compound, space group, method, remark, result
LaInScAlO6, "I-4, tetragonal", PBEsol, -, volume of the conventional unit cell (20 atoms) 227.8 Å³
Yb2Au3Sn2, "R-3m, rhombohedral", r2SCAN, -, "volume of the conventional unit cell (hexagonal axes, Z = 6) 937.4 Å³"
SiSe2, "P21/c, monoclinic", rev-vdW-DF2, -, volume of the conventional unit cell (24 atoms) 652.7 Å³; volume per atom 27.20 Å³
LiPbInO4, "Imma, orthorhombic", r2SCAN+rVV10, -, volume of the conventional unit cell (Z = 4) 374.6 Å³
TaNb5As3P3, "Cm, monoclinic", PET-OMat-S (machine-learned potential), -, volume of the conventional unit cell 407.2 Å³; number of atoms in the cell 24
Fe5Pt3Pd2, P4/mmm, r2SCAN, -, volume of the conventional unit cell (Z = 1) 138.3 Å³
Ca2Ag2Sn, "P4/mbm, tetragonal", r2SCAN, -, volume of the conventional unit cell (10 atoms) 249.1 Å³
Ta3Al5, "P4/mmm, tetragonal", r2SCAN, -, volume of the conventional unit cell 129.2 Å³; number of formula units Z 1
Hf3ZrO8, P1, SevenNet-0 (machine-learned potential), -, volume of the conventional unit cell (12 atoms) 141.3 Å³; volume per atom 11.77 Å³
Ir2MnGa, Fm-3m, r2SCAN, -, volume of the conventional unit cell 221.8 Å³; number of atoms in the cell 16
Ca6N2PAs, P4/mmm, PBEsol, -, volume of the conventional unit cell 206.3 Å³; number of atoms in the cell 10
Zr4Si3GeTe2Se2, "Fmm2, orthorhombic", SG4, doubtful: it relaxed to a cell whose proportions differ from the given one's by over 8%, volume of the conventional unit cell 931.2 Å³; number of atoms in the cell 48
HfPd2, "Fmmm, orthorhombic", r2SCAN+SOC, -, volume of the conventional unit cell 201.7 Å³; number of atoms in the cell 12
WAsI, "Pm, monoclinic", rev-vdW-DF2, -, volume of the conventional unit cell (12 atoms) 281.1 Å³
HfWPd2Si2, "Pmn21, orthorhombic", r2SCAN, -, volume of the conventional unit cell 180.8 Å³; number of formula units Z 2
KBa2BiFe4O10, P63mc, r2SCAN, -, volume of the conventional unit cell 573.5 Å³; number of atoms in the cell 36
Ni6CuIn3Au2, "Pmm2, orthorhombic", PET-OMat-S (machine-learned potential), -, volume of the conventional unit cell (12 atoms) 196.9 Å³
Ta5Pt, C2/m, PET-MAD-S 1.6 (machine-learned potential), -, volume of the conventional unit cell (12 atoms) 208.7 Å³; volume per atom 17.39 Å³
CdSr2PtO5, "Immm, orthorhombic", PBEsol, -, volume of the conventional unit cell (18 atoms) 259.7 Å³
Ti3MoSi4, "Pmmm, orthorhombic", PBEsol, -, volume of the conventional unit cell 113.5 Å³; number of atoms in the cell 8; volume per atom 14.18 Å³
PbSn4Se5, "I4/mmm, tetragonal", PBEsol, -, volume of the conventional unit cell 535.2 Å³; number of formula units Z 2
Sn2GeC, C2/m, r2SCAN, -, volume of the conventional unit cell (16 atoms) 351.0 Å³; volume per atom 21.94 Å³
Mg3LaZr2, "P4/mmm, tetragonal", rVV10, -, volume of the conventional unit cell 147.9 Å³; number of atoms in the cell 6; volume per atom 24.64 Å³
Al2Cr3N6, P6322, r2SCAN, -, volume of the conventional unit cell (Z = 2) 184.6 Å³
Y2CoNi9, "Imm2, orthorhombic", r2SCAN, -, volume of the conventional unit cell 319.9 Å³; number of formula units Z 2
GeSnSbCl, "Amm2, orthorhombic", PET-OMAD-S (machine-learned potential), -, volume of the conventional unit cell (8 atoms) 193.2 Å³; volume per atom 24.14 Å³
W2IrCu, "Pmm2, orthorhombic", PBEsol, -, volume of the conventional unit cell 56.75 Å³; number of formula units Z 1
TiSi3O8, "Pmm2, orthorhombic", PBE, -, volume of the conventional unit cell 208.9 Å³; number of formula units Z 2
KB5C, "P4/nmm, tetragonal", r2SCAN, -, volume of the conventional unit cell 139.9 Å³; number of formula units Z 2
WCoGe, "P63mc, hexagonal", optB86b-vdW, -, volume of the conventional unit cell (6 atoms) 81.53 Å³
AuAgLi2, "Fm-3m, cubic", vdW-DF-cx, -, volume of the conventional unit cell (16 atoms) 240.5 Å³; volume per atom 15.03 Å³
Ca3Ce2PuP6, "C2/m, monoclinic", r2SCAN, -, volume of the conventional unit cell (Z = 2) 587.5 Å³